DFT results

Calculations on Ba15Ti16N32 (P4mm) with DFT-r2SCAN yield a magnetic moment of 0.00 μB/formula unit. Calculations on RuBe3 (I4/mmm) with DFT-r2SCAN yield a total magnetic moment of 0.00 μB per formula unit. With DFT-HSE06, we obtain for GdLu2H3O3 (P-6) (remark: the magnetic order is undecided) a total spin moment per formula unit of 0.00 μB. Calculations on WCrAs2Cl2 (P-6m2) with LDA (VWN) yield a magnetic moment of 0.00 μB/formula unit. With DFT-r2SCAN, we obtain for Th3Ru4Os2P6 (I4/mmm) a total magnetic moment of 0.00 μB/formula unit. With DFT-r2SCAN, we obtain for CaLu2C6 (I4/mmm) a net magnetic moment per f.u. of 0.00 μ_B. With r2SCAN+rVV10, we obtain for LiIrCl6 (C2) a magnetic moment of 0.00 μB per formula unit. Calculations on Pd13Te3 (Fd-3m) with DFT-r2SCAN yield a magnetic moment per formula unit of 0.00 μB. Calculations on sulvanite-type copper niobium sulfide with DFT-r2SCAN yield a total spin moment of 0.00 μB/formula unit. With DFT-PBEsol, we obtain for Mn3Sn (P63/mmc) (remark: other calculations of this phase find no net moment) a total magnetic moment of 4.98 μB/formula unit. With DFT-r2SCAN, we obtain for BiCoO2F2 (C2/c) a total spin moment of 0.00 μB/formula unit. With DFT-r2SCAN, we obtain for Ca2In2Te3 (R-3m) a total spin moment of 0.00 μB per formula unit. With DFT-r2SCAN, we obtain for Sc3AgAu (Cmcm) a total magnetic moment of 0.00 μB/formula unit. Calculations on Pd3Co3Pt2Ni2 (P4mm) with DFT-PBEsol (remark: another spin order may be lower) yield a M_tot of 8.71 μB per formula unit. Calculations on Cs2OsO4Cl2 (C2) with r2SCAN+rVV10 yield a total spin moment of 0.00 μB/formula unit. Calculations on TiFe3Al2 (P4/mmm) with BLYP (remark: another spin order may be lower) yield a magnetic moment of 1.23 μB per formula unit. With DFT-r2SCAN, we obtain for ErPdCu4 (F-43m) (remark: 4f moments left out) a total spin moment of 0.00 μB per formula unit. With DFT-r2SCAN, we obtain for Ru2B3 (P63/mmc) a net moment of 0.00 μB/formula unit. With rev-vdW-DF2, we obtain for HfGeTe4 (Cmc21) a net moment of 0.00 μB/formula unit. Calculations on NaBi(CO3)2 (Pmc21) with rev-vdW-DF2 yield a magnetic moment of 0.00 μB/formula unit. Calculations on Mg3Ni2Ge (Fd-3m) with DFT-r2SCAN yield a total spin moment per formula unit of 0.00 μB. Calculations on Ra2Ta2O7 (Cmcm) with DFT-HSE06 yield a net magnetic moment of 0.00 μB/formula unit. Calculations on PbCaRu2O6 (I-42m) with DFT-PBE (remark: another spin order may be lower) yield a net magnetic moment of 3.35 μB/formula unit. With r2SCAN+rVV10, we obtain for Zn2AsI (I-42d) a M_tot of 0.00 μB per formula unit. Calculations on Ta5Re4Ni (P4/m) with DFT-r2SCAN yield a magnetic moment per formula unit of 0.00 μB. With DFT-r2SCAN, we obtain for CsCo24Ge26 (P6/mmm) a magnetic moment of 0.00 μB/formula unit. Calculations on TiTa3N6 (P21/c) with r2SCAN+rVV10 yield a net magnetic moment of 0.00 μB per formula unit. With r2SCAN+rVV10, we obtain for CrMoSe2S2 (Pmc21) a magnetic moment of 0.00 μB per formula unit. With HSEsol, we obtain for CsCu2ICl2 (P21/m) a net magnetic moment of 0.00 μB per formula unit. Calculations on FeMn2PtNi4 (Pmmm) with DFT-HSE06 (remark: not the ground state; doubtful: it relaxed to a cell whose proportions differ from the given one's by over 8%) yield a total magnetic moment per formula unit of 14.79 μB. Calculations on CuNi3O4 (Pm-3m) with r2SCAN+U yield a total magnetic moment per formula unit of 0.00 μB. Calculations on GdYBi22As8Te24 (P1) with r2SCAN+rVV10 (remark: the magnetic order is undecided) yield a total spin moment per formula unit of 7.00 μB.